Calculated properties

crystal, symmetry, case, theory, remark, result
CuPd2Ni2, I4/mmm, "double counting: fixed, bands: pbesol, kelvin: 600", PBEsol+DMFT at 600 K with a fixed double counting, -, magnetic-ion share of the DMFT DOS at the gap edge where that share is smaller (0 if gapless or if a wide band sets the gap) 0.00 %
NiFe3P2, P-62m, "double counting: fixed, bands: r2scan, kelvin: 600", r2SCAN+DMFT at 600 K with a fixed double counting, -, magnetic-ion share of the DMFT DOS at the gap edge where that share is smaller (0 if gapless or if a wide band sets the gap) 0.00 %; mean persistent Fe moment (DMFT) 0.86 Bohr magnetons
trimanganese carbide, Pnma, -, PBEsol+DMFT at 600 K with a fixed double counting, -, magnetic-ion share of the DMFT DOS at the gap edge where that share is smaller (0 if gapless or if a wide band sets the gap) 0.00 %
W2Si, I4/mcm, -, PBEsol+DMFT at 600 K with a fixed double counting, -, magnetic-ion share of the DMFT DOS at the gap edge where that share is smaller (0 if gapless or if a wide band sets the gap) 0.00 %
GaCo4Fe3, P4/mmm, -, PBEsol+DMFT at 600 K with a fixed double counting, -, magnetic-ion share of the DMFT DOS at the gap edge where that share is smaller (0 if gapless or if a wide band sets the gap) 0.00 %; mean persistent Fe moment (DMFT) 2.48 Bohr magnetons
AlMo2B3O9, C2/c, "u: 4.3, double counting: following, bands: r2scan, kelvin: 600", r2SCAN+DMFT at 600 K with U = 4.3 eV, -, magnetic-ion share of the DMFT DOS at the gap edge where that share is smaller (0 if gapless or if a wide band sets the gap) 85 %
Mn5Co4LiSi10N20, I-4, "double counting: following, kelvin: 600", r2SCAN+DMFT at 600 K, -, magnetic-ion share of the DMFT DOS at the gap edge where that share is smaller (0 if gapless or if a wide band sets the gap) 0.00 %
TaMnPt6, P4/mmm, -, r2SCAN+DMFT at 600 K with a fixed double counting, -, magnetic-ion share of the DMFT DOS at the gap edge where that share is smaller (0 if gapless or if a wide band sets the gap) 0.00 %; mean persistent Mn moment (DMFT) 4.12 Bohr magnetons
Al3Mn4, C2/m, -, PBEsol+DMFT at 600 K with a fixed double counting, -, magnetic-ion share of the DMFT DOS at the gap edge where that share is smaller (0 if gapless or if a wide band sets the gap) 0.00 %
Al24MnTi7, P4/mmm, -, PBEsol+DMFT at 600 K with a fixed double counting, -, magnetic-ion share of the DMFT DOS at the gap edge where that share is smaller (0 if gapless or if a wide band sets the gap) 0.00 %
NiNa2N, P-3m1, "double counting: fixed, bands: r2scan, kelvin: 600", r2SCAN+DMFT at 600 K with a fixed double counting, -, magnetic-ion share of the DMFT DOS at the gap edge where that share is smaller (0 if gapless or if a wide band sets the gap) 0.00 %
Rh5Co3, P63/mmc, "double counting: fixed, bands: r2scan, kelvin: 600", r2SCAN+DMFT at 600 K with a fixed double counting, -, magnetic-ion share of the DMFT DOS at the gap edge where that share is smaller (0 if gapless or if a wide band sets the gap) 0.00 %
IrCr2O6, P42/mnm, "j: 0.4, double counting: following, bands: pbesol, kelvin: 600", PBEsol+DMFT at 600 K with J = 0.4 eV, -, magnetic-ion share of the DMFT DOS at the gap edge where that share is smaller (0 if gapless or if a wide band sets the gap) 0.00 %
Fe4LaLi2As4, I4/mmm, "double counting: fixed, bands: r2scan, kelvin: 600", r2SCAN+DMFT at 600 K with a fixed double counting, -, magnetic-ion share of the DMFT DOS at the gap edge where that share is smaller (0 if gapless or if a wide band sets the gap) 0.00 %
CoTiSi, Pnma, "double counting: fixed, bands: pbesol, kelvin: 600", PBEsol+DMFT at 600 K with a fixed double counting, -, magnetic-ion share of the DMFT DOS at the gap edge where that share is smaller (0 if gapless or if a wide band sets the gap) 0.00 %
MoBaO3, P63/mmc, "double counting: fixed, bands: pbesol, kelvin: 600", PBEsol+DMFT at 600 K with a fixed double counting, -, magnetic-ion share of the DMFT DOS at the gap edge where that share is smaller (0 if gapless or if a wide band sets the gap) 0.00 %
Nb3Mn2FeSi3, Amm2, "double counting: fixed, bands: r2scan, kelvin: 600", r2SCAN+DMFT at 600 K with a fixed double counting, -, magnetic-ion share of the DMFT DOS at the gap edge where that share is smaller (0 if gapless or if a wide band sets the gap) 0.00 %
Pd6FeTm, P4/mmm, -, PBEsol+DMFT at 600 K with a fixed double counting, 4f levels left out, magnetic-ion share of the DMFT DOS at the gap edge where that share is smaller (0 if gapless or if a wide band sets the gap) 0.00 %
MnCoAl2, I4/mmm, "double counting: fixed, bands: pbesol, kelvin: 600", PBEsol+DMFT at 600 K with a fixed double counting, -, magnetic-ion share of the DMFT DOS at the gap edge where that share is smaller (0 if gapless or if a wide band sets the gap) 0.00 %
InPd14CoTh4, C2/m, "double counting: fixed, bands: pbesol, kelvin: 600", PBEsol+DMFT at 600 K with a fixed double counting, -, magnetic-ion share of the DMFT DOS at the gap edge where that share is smaller (0 if gapless or if a wide band sets the gap) 0.00 %
Ni3S4, Fd-3m, "u: 12.0, double counting: fixed, kelvin: 600", PBEsol+DMFT at 600 K with U = 12 eV and a fixed double counting, -, magnetic-ion share of the DMFT DOS at the gap edge where that share is smaller (0 if gapless or if a wide band sets the gap) 0.00 %
Mn12Nb2Ti3Lu, P-62m, "double counting: fixed, bands: r2scan, kelvin: 600", r2SCAN+DMFT at 600 K with a fixed double counting, -, magnetic-ion share of the DMFT DOS at the gap edge where that share is smaller (0 if gapless or if a wide band sets the gap) 0.00 %
MnYC, P42/nnm, "double counting: fixed, bands: r2scan, kelvin: 600", r2SCAN+DMFT at 600 K with a fixed double counting, -, magnetic-ion share of the DMFT DOS at the gap edge where that share is smaller (0 if gapless or if a wide band sets the gap) 0.00 %
Co4LuGe2, P42/mnm, "double counting: fixed, bands: r2scan, kelvin: 600", r2SCAN+DMFT at 600 K with a fixed double counting, -, magnetic-ion share of the DMFT DOS at the gap edge where that share is smaller (0 if gapless or if a wide band sets the gap) 0.00 %
LaFe4Al8, P1, "double counting: fixed, kelvin: 600", PBEsol+DMFT at 600 K with a fixed double counting, -, magnetic-ion share of the DMFT DOS at the gap edge where that share is smaller (0 if gapless or if a wide band sets the gap) 0.00 %
BePt2Fe, P4/mmm, -, PBEsol+DMFT at 600 K with a fixed double counting, -, magnetic-ion share of the DMFT DOS at the gap edge where that share is smaller (0 if gapless or if a wide band sets the gap) 0.00 %
D03 triiron silicide, -, -, PBEsol+DMFT at 600 K with a fixed double counting, -, magnetic-ion share of the DMFT DOS at the gap edge where that share is smaller (0 if gapless or if a wide band sets the gap) 0.00 %; mean persistent Fe moment (DMFT) 1.24 Bohr magnetons
RhNbTa14, Cmmm, -, r2SCAN+DMFT at 600 K with a fixed double counting, -, magnetic-ion share of the DMFT DOS at the gap edge where that share is smaller (0 if gapless or if a wide band sets the gap) 0.00 %
VNb12O12, Im-3m, "double counting: following, bands: pbesol, kelvin: 600", PBEsol+DMFT at 600 K, -, magnetic-ion share of the DMFT DOS at the gap edge where that share is smaller (0 if gapless or if a wide band sets the gap) 0.00 %
Mg2FeCoGe2, P-4m2, "double counting: fixed, bands: r2scan, kelvin: 600", r2SCAN+DMFT at 600 K with a fixed double counting, -, magnetic-ion share of the DMFT DOS at the gap edge where that share is smaller (0 if gapless or if a wide band sets the gap) 0.00 %
Co4MnW3B4, Pm, "double counting: fixed, bands: r2scan, kelvin: 600", r2SCAN+DMFT at 600 K with a fixed double counting, -, magnetic-ion share of the DMFT DOS at the gap edge where that share is smaller (0 if gapless or if a wide band sets the gap) 0.00 %
Ru13Cr3Si16, R3, "double counting: fixed, bands: pbesol, kelvin: 600", PBEsol+DMFT at 600 K with a fixed double counting, -, magnetic-ion share of the DMFT DOS at the gap edge where that share is smaller (0 if gapless or if a wide band sets the gap) 0.00 %